- SrSnH<sub>6</sub> (R-3m), temperature: 600, doping: 21: a relaxation time of 10 fs in r2SCAN with spin-orbit coupling peak power factor with electrons at 600 K for 10 fs 6.3 μW/(cm K²), peak power factor with holes at 600 K for 10 fs 95.8 μW/(cm K²)
- Li<sub>3</sub>CuTiSe<sub>4</sub> (P-42m), temperature: 600, doping: 21: a relaxation time of 10 fs in r2SCAN with spin-orbit coupling peak power factor with electrons at 600 K for 10 fs 18.9 μW/(cm K²), peak power factor with holes at 600 K for 10 fs 23.6 μW/(cm K²)
- palladium(II) bromide (Pnnm), temperature: 600, doping: 21: a relaxation time of 10 fs in r2SCAN with spin-orbit coupling peak power factor with electrons at 600 K for 10 fs 79.2 μW/(cm K²), peak power factor with holes at 600 K for 10 fs 15.9 μW/(cm K²)
- thallium vanadium sulfide (I-43m), temperature: 600, doping: 21: a relaxation time of 10 fs in r2SCAN with spin-orbit coupling peak power factor with electrons at 600 K for 10 fs 37.3 μW/(cm K²), peak power factor with holes at 600 K for 10 fs 50.1 μW/(cm K²)